First-principles data

Q: What does r2SCAN give for K2MgH3F (Immm) (at a pressure of 4.5 GPa)?
A: The longest distance from F to its first shell of neighbours is 1.977 Å and the change in volume is -11.26 %.